{"formula": "ordered Y3CTe1.5Se0.5", "sg": "#12", "xc": "DFT (r2SCAN)", "reflectance (450 nm) [%]": 28, "reflectance (550 nm) [%]": 31, "reflectance (633 nm) [%]": 33, "reflectance (650 nm) [%]": 32}